tetragonal Fe$_{2}$B (at 8 GPa) was studied in r2SCAN, where its wavenumber of the lowest-lying optical phonon at the Brillouin zone centre (negative if imaginary) equals -118.6 1/cm.
Within LAK, MgHgO2 in R-3m is found to have an electron effective mass m* of 0.47 m0.
Sn2S3Te in Pm was studied in optB88-vdW, where its enthalpy of formation equals -0.35 eV/atom.
Within a dielectric-dependent hybrid+SOC, β-Al1.25Ga0.75O3/β-Al0.25Ga1.75O3 on β-Al1.25Ga0.75O3(001) (remark: this method failed a lab check: barrier for holes) is found to have a VBO (first layer relative to the second layer) of -0.173 eV.
Within r2SCAN, AcHgH2F8 in P-1 is found to have a hydrogen 1s occupation number per atom of 0.3, an occupied H 1s band center relative to the valence band maximum of -6.61 eV, a fluorine 2p occupation number per atom of 5.6 and an occupied F 2p band center relative to the valence band maximum of -2.29 eV.
Within r2SCAN, Zn$_{3}$CuSr$_{2}$Ge$_{4}$ in P$\bar{4}$m2 (remark: metallic, and in good metals electrons carry most of the heat) is found to have a B/G of 2.12, a longitudinal elastic wave velocity (v$_{l}$) of 4.27 km/s, a transverse sound velocity of 2.30 km/s, a v$_{m}$ of 2.57 km/s, a Debye temperature of 283 K and a theoretical minimum κ$_{L}$ of 0.68 W/m-K.
Within optPBE-vdW, ordered Zn$_{0.5}$Hg$_{0.5}$BiAs in Pm is found to have a N(E) within ~0.2 eV of E$_{F}$ of 0.341 states/eV per atom.
Within r2SCAN, BaMg2N2 in Pnma is found to have an enthalpy of formation of -0.75 eV/atom.
TiNbAl6 in P4/mmm was studied in r2SCAN, where its main component V$_{zz}$ of the EFG tensor at Ti equals -2.49 ×10²¹ V/m², its titanium electric field gradient (EFG) asymmetry parameter equals 0.00, its Ti NQCC (absolute value) equals 14.8 MHz, its position of the highest-frequency peak in the titanium NQR spectrum equals 3.18 MHz, its main component V$_{zz}$ of the EFG tensor at Nb equals -7.89 ×10²¹ V/m² and its niobium electric field gradient (EFG) asymmetry parameter equals 0.00.
Within r2SCAN shifted to the HSE06 gap, Tc$_{2}$Lu$_{5}$O$_{12}$ in C2/m is found to have a calculated offset of the absorption onset above the band gap of 0.27 eV, an E$_{onset}$ (direct absorption, α = 10/μm) of 1.99 eV, a direct optical absorption coefficient α at λ = 589 nm of 11 per μm and a theoretical maximum power conversion efficiency of a 0.5 μm thick solar cell from direct absorption of 20.9 %.
Within r2SCAN, ordered Cu$_{2}$Cd$_{0.5}$Zn$_{0.5}$SiS$_{4}$ in P$\bar{4}$2m is found to have a crystal density of 4.18 g cm⁻³, a signed distance to the hull of all other phases (positive above) of 10 meV per atom and a cohesive energy of 3.84 eV/atom.
Within r2SCAN+U shifted to the HSE06 gap, Sr2MnTiO6 in P4/mmm is found to have a long-wavelength index of refraction of 2.40, an electronic contribution to the dielectric constant of 5.75, a real refractive index (589 nm) of 2.67, a static electronic birefringence of 0.068, a birefringence value (Δn) at λ = 589 nm of 0.243 and an E$_{onset}$ (direct absorption, α = 1/μm) of 2.17 eV.
Within r2SCAN+U, MgCr$_{2}$Sb$_{2}$P$_{4}$O$_{16}$ in P$\bar{1}$ is found to have a magnetic polarization J of 0.27 T.
Within r2SCAN+rVV10 with HSE06 band edges, Li on Zn's site in Zn2TeSe in I-42d (in the growth that favours it most) is found to have a defect formation energy of the 0 charge state for E$_{F}$ at the valence band edge of 1.10 eV and a defect formation energy of the -1 charge state for E$_{F}$ at the valence band edge of 1.15 eV.
ZnCuSi$_{2}$O$_{6}$ in C2/c was studied in r2SCAN, where its magnetization M equals 0.00 μB per atom.
Within r2SCAN, the 193Ir Mössbauer spectrum of MoCrIr2 in P4/mmm is found to have an Ir Mössbauer shift δ (w.r.t. Ir metal) of 1.06 mm/s.
The (310) surface of CaY2Ge4O12 in P4/nbm was studied in r2SCAN (remark: perhaps lowered by a distortion), where its surface formation energy equals 1.15 J/m2.
IrNi$_{8}$Fe$_{2}$ in C2/m was studied in r2SCAN, where its magnetic polarization J equals 1.18 T and its spin polarization at the Fermi level equals -65 %.
Within r2SCAN, MoFeKO$_{5}$ in Pnna is found to have a calculated E$_{gap}$ of 2.25 eV.
Within r2SCAN+rVV10, PtBr$_{2}$Cl$_{6}$ in C2/c is found to have an E above hull of 52 meV per atom, a cohesive energy of 2.25 eV/atom, a crystal density of 3.96 g cm⁻³ and a formation energy with SOC of -0.371 eV/atom.
AgLiCs$_{2}$F$_{6}$ in P$\bar{3}$m1 was studied in r2SCAN, where its μ_Ag equals 0.92 Bohr magnetons and its μ_F equals 0.17 Bohr magnetons.
Ga$_{2}$Zn$_{9}$Y$_{3}$ in Immm was studied in r2SCAN, where its DOS(E$_{F}$) equals 0.40 per eV per atom.
Pd$_{5}$Si in Cm was studied in r2SCAN, where its enthalpy of formation equals -0.35 eV/atom.
Within r2SCAN shifted to the HSE06 gap, PdCl3 in C2/c is found to have a long-wavelength index of refraction of 3.34, an electronic contribution to the dielectric constant of 11.2, a static electronic birefringence of 1.152, a birefringence value (Δn) at λ = 589 nm of 1.171 and an E$_{onset}$ (direct absorption, α = 1/μm) of 1.52 eV.